First-principles data

PBEsol predicts that Ga₃NAs₂ [P3m1] has a lowest optical phonon at the zone centre (negative if imaginary) of 52.53 cm⁻¹.
EAM (force field) gives MoFe₃Co [P1] (remark: doubtful: the cell and its end members may not have kept one structure) an energy of mixing from MoFe4 and MoCo4 in the I4/m structure of -18.46 meV/atom.
r2SCAN gives PdCu₆Zn₂ [Immm] an interband ε2 (3 eV) of 7.0 and an interband ε2 (5 eV) of 6.5.
HSE06 predicts that Li₄P₃ [Pnma] has a theoretical band gap of 0.00 eV.
r2SCAN+SOC predicts that Mg₂La₂Ag₂Si₃Ge [C2] has a volume of 20.7 Å³ per atom.
r2SCAN gives SrAg₂F₈ [I422] a vibrational free energy (50 K) of 47 meV/atom, a vibrational free energy (100 K) of 43 meV/atom, a vibrational free energy (200 K) of 27 meV/atom, a vibrational free energy (298 K) of 1 meV/atom, a vibrational free energy (600 K) of -117 meV/atom and a vibrational free energy (1000 K) of -330 meV/atom.
r2SCAN+rVV10 predicts that Rb₂SiS₄ [C2/m] has a volume of 28.0 Å³ per atom.
r2SCAN predicts that Ag₅GaAl₂ [Pbam] has a plasma frequency of 6.95 eV, a rms Fermi velocity of 10.7 ×10⁵ m/s, a resistivity times mean free path of 11.6 ×10⁻¹⁶ Ω m², a lowest plasma frequency of 6.44 eV, a highest plasma frequency of 7.39 eV and a resistivity times mean free path along best axis of 10.5 ×10⁻¹⁶ Ω m².
r2SCAN with HSE06 band edges gives a substitutional lithium impurity at the magnesium site (Li_Mg) in MgGa₂SiAs₄ [I4̄2m] (at the defect's most favorable μ limit) (remark: further charges may be stable) a formation energy with Fermi level at valence band top (charge 0) of 0.99 eV and a formation energy with Fermi level at valence band top (charge -1) of 1.13 eV.
HSE06 + SOC predicts that electrons in monoclinic GaTe [C2/m] has a Seebeck coefficient at 900 K (doping 1e+18 per cm³) of -656 μV/K, a Seebeck coefficient at 900 K (doping 1e+19 per cm³) of -458 μV/K, a Seebeck coefficient at 900 K (doping 1e+20 per cm³) of -269 μV/K and a Seebeck coefficient at 900 K (doping 1e+21 per cm³) of -124 μV/K.
r2SCAN with HSE06 band edges gives a substitutional sulfur impurity at the fluorine site (S_F) in rhombohedral AlF₃ (remark: further charges may be stable) a zero phonon line (hole capture at charge -1) of 6.50 eV, a relaxation energy (hole capture at charge -1) of 1.47 eV, a mean phonon energy (hole capture at charge -1) of 70 meV, a lower bound on the Huang Rhys factor (hole capture at charge -1) of 21.0, a classical barrier to nonradiative capture (hole capture at charge -1) of 4.31 eV and an emission peak if radiative (hole capture at charge -1) of 5.03 eV.
r2SCAN predicts that CoNi₁₂Ga₃ [P4/mmm] has a resistivity times mean free path along worst axis of 20.8 ×10⁻¹⁶ Ω m² and a spin polarisation of current of 37 %.
r2SCAN+U gives MnNb₃(PO₄)₆ [P1] an other spins edge below the valence band top of 1.05 eV and an other spins edge above the conduction band bottom of 1.01 eV.
r2SCAN+rVV10 predicts that Na₂NpBr₆ [P4₂/mnm] has an effective density of valence states at 300 K of 6.9e+20 per cm³, a distance to the next valence band of its spin of 0.13 eV and a distance to the valence top of the other spin of 0.46 eV.
r2SCAN gives V5Mo5Si6 [Amm2] a nearest neighbours (V–V) of 2.41 Å, a nearest neighbours (V–Si) of 2.48 Å and a nearest neighbours (Mo–Si) of 2.49 Å.
GW (G₀W₀@HSE06) gives a two-dimensional (2D) nanosheet of Ga₂TeSe a theoretical band gap of 2.99 eV.
r2SCAN+rVV10 predicts that AcPS [Pnma] has a formation energy of -1.91 eV per atom.
r2SCAN predicts that MgBe₂As₂ [P3̄m1] has a formation energy of -0.44 eV per atom.
r2SCAN predicts that Ba₂Rh₅Sb₄ [Fmmm] has an electrons per atom (filled shells, Ba 5p) of 6.0, a band centre from the Fermi level (filled shells, Ba 5p) of -13.76 eV, an electrons per atom (filled shells, Rh 4d) of 8.6, a band centre from the Fermi level (filled shells, Rh 4d) of -2.51 eV, an electrons per atom (filled shells, Sb 5s) of 1.6 and a band centre from the Fermi level (filled shells, Sb 5s) of -10.23 eV.
r2SCAN gives Ca₂Au₃Ga₄Sb [P4̄m2] a wavelength (dip in reflectance) of 530 nm and a reflectance (dip in reflectance) of 54 %.
r2SCAN+rVV10 with HSE06 band edges predicts that chalcopyrite AgInTe₂(110) grown on monoclinic B₄C(010) has a valence offset (film less substrate) of 1.22 eV and a conduction offset (film less substrate) of -1.76 eV.
r2SCAN gives SrYbZn₂O₄ [P2₁/c] a shear modulus of 54 GPa and a Young's modulus of 138 GPa.
r2SCAN+rVV10 gives C₁₆H₁₀AgClN₂O₄ [Pc] an electron density of states mass of 3.3 m_e, an effective density of conduction states at 300 K of 1.5e+20 per cm³, a distance to the next conduction band of 0.13 eV, a hole mass of 5.9 m_e, a hole density of states mass of 11 m_e and an effective density of valence states at 300 K of 8.6e+20 per cm³.
r2SCAN with HSE06 band edges gives Y₂MoO₃(SeO₃)₃ [P1̄] a p type limit above valence band of 1.05 eV and a n type limit below conduction band of 0.83 eV.
r2SCAN+U+rVV10 gives Ni₂Ge(BO₃)₂ [R3̄] an elastic constant (C11) of 294 GPa, an elastic constant (C12) of 109 GPa, an elastic constant (C13) of 74.1 GPa, an elastic constant (C33) of 186 GPa, an elastic constant (C44) of 38.3 GPa and an elastic constant (C14) of -13.9 GPa.
r2SCAN predicts that the (110) facet of AlNbO₄ [I4₁md] has an adsorption energy of whole H2 in r2SCAN of -0.20 eV.
r2SCAN predicts that Sc4GeSiN [Cmcm] has a mean Bader charge (Sc) of 1.57 e, a mean Bader charge (Ge) of -2.14 e, a mean Bader charge (Si) of -2.20 e and a mean Bader charge (N) of -1.96 e.
r2SCAN gives Ca₆Au₅Ge [Cmmm] an interband ε2 (0.5 eV) of 36, an interband ε2 (0.75 eV) of 68, an interband ε2 (1 eV) of 47, an interband ε2 (1.25 eV) of 29, an interband ε2 (1.5 eV) of 12 and an interband ε2 (2 eV) of 6.0.
r2SCAN predicts that Sc8Ru2Au [Imm2] has a states at Fermi level with spin-orbit coupling of 0.74 per eV per atom.
r2SCAN+rVV10 predicts that Ba₂SeCl₂ [P3̄m1] has a hole mass (in the ab plane) of 5.1 m_e and a hole mass (along c) of 13 m_e.
r2SCAN+rVV10 gives C₁₈H₆Ca₃O₁₂ [R3̄] a hydrostatic bulk modulus of 28.3 GPa.
r2SCAN+rVV10 gives ReCoB2 [Amm2] a volume of 8.9 Å³ per atom.